formula  space group  theory  L* (CIELAB colour)  colour parameter a*  colour coordinate b*  chroma (C*ab)
CrZnAl2  I-4m2, no. 119  DFT (r2SCAN)  77  1  -3  3
Mn3Zn5  Cmmm, no. 65  DFT (r2SCAN)  80  2  1  3
BaCaPd  Pmma  r2SCAN+rVV10  75  0.00  3  3
ScAlGe2  I4/mmm, no. 139  DFT (r2SCAN)  83  -2  -1  2
CaPdGa6  P4/mmm, no. 123  DFT (r2SCAN)  82  1  -2  2
CuPdSe2  P-1, no. 2  DFT (r2SCAN)  71  -2  3  3
Ni7AlAs2Te2  I4/mmm, no. 139  DFT (r2SCAN)  84  0.00  6  6
BaRhAl4Si2  P4/mmm, no. 123  DFT (r2SCAN)  77  -1  1  1
Zr5Ge2Te2  Cmce, no. 64  DFT (r2SCAN)  73  3  4  5
MgIn2Sn6  C2/m  DFT (r2SCAN)  76  2  -9  9
Mg15Ag  P-6m2, no. 187  DFT (r2SCAN)  96  0.00  0.00  0.00
LaCu2Al  R-3m, no. 166  DFT (r2SCAN)  78  5  6  8